DFT (r2SCAN) gives CoZnS₂ (I4̄2d) (temperature: 300) a share of the heat-carrying phonons' scattering that is by four-phonon collisions at 300 K by the Boltzmann equation in r2SCAN of 16.8 % and a free path beyond which half of the heat is carried at 300 K by the Boltzmann equation in r2SCAN of 345.6 nm.